compound & space group & method & remark & result \\
\hline
BeTe & P-3m1 & LDA & - & volume of the unit cell (Z = 2) 88.12 Å³ \\
Ba6AuInN2 & Cm & PBEsol & - & cell volume (Z = 2) 657.2 Å³ \\
K3LaBr6 & C2/m & r2SCAN & - & volume of the unit cell 798.9 Å³; number of atoms in the cell 20 \\
Ba2FeTaO6 & P4/mmm & PBEsol & not the ground state & unit cell volume 131.2 Å³; number of formula units Z 1 \\
PbPoO3 & R3c & r2SCAN & - & unit cell volume (hexagonal axes) 493.2 Å³; number of formula units Z 6 \\
CsRb3Br4 & Pm-3m & LDA & - & unit cell volume 310.6 Å³; number of formula units Z 1 \\
Cd5STe4 & R3m & LDA & - & cell volume V (hexagonal axes) 936.8 Å³; number of formula units Z 3; volume per atom 31.23 Å³ \\
LaF3 & P63/mmc & r2SCAN & - & conventional cell volume (8 atoms) 110.0 Å³; volume per atom 13.75 Å³ \\
B6AsP3Sb2 & P1 & PBEsol & - & unit cell volume 164.6 Å³; number of atoms in the cell 12; volume per atom 13.72 Å³ \\
B2 RuAl & - & LDA & - & unit-cell volume (2 atoms) 25.86 Å³ \\
monoclinic SrCrO4 & - & PBEsol & - & unit cell volume (Z = 4) 338.6 Å³ \\
GeSi2O6 & C2 & SevenNet-l3i5 (machine-learned potential) & - & unit cell volume (18 atoms) 245.7 Å³ \\
C12H11NO7 & P-1 & r²SCAN+rVV10 & - & conventional cell volume (Z = 2) 589.0 Å³ \\
Cs4AuAgAs2 & C2/m & MS1 & - & cell volume (Z = 2) 609.4 Å³ \\
Sr2BiTaO6 & Pmm2 & rVV10 & - & cell volume V (Z = 1) 171.1 Å³ \\
TiNbCu2 & Pmm2 & RPBE & - & unit cell volume 61.42 Å³; number of formula units Z 1 \\
Zn2Sb & P4/nmm & PBE & - & unit cell volume 126.2 Å³; number of atoms in the cell 6 \\
BaIrO3 & Pm-3m & PBE & - & volume of the conventional unit cell (Z = 1) 66.90 Å³ \\
Ba3Y3ScTe8 & R-3m & r²SCAN+rVV10 & - & conventional cell volume (hexagonal axes) 1625 Å³; number of formula units Z 3; volume per atom 36.12 Å³ \\
SnGeSiS6 & P2 & PBE & - & cell volume (Z = 1) 281.7 Å³ \\
hexagonal GdCl3 & - & PBEsol & - & cell volume V (8 atoms) 187.6 Å³; volume per atom 23.45 Å³ \\
TbNiSb & P6_3/mmc & r2SCAN & - & unit cell volume 126.8 Å³; number of atoms in the cell 6; volume per atom 21.14 Å³ \\
natrotantite (Na2Ta4O11) & - & HSEsol & - & unit cell volume (hexagonal axes) 1201 Å³; number of atoms in the cell 102 \\
wurtzite MgO & - & PBEsol & - & unit cell volume 47.46 Å³; number of atoms in the cell 4; volume per atom 11.87 Å³ \\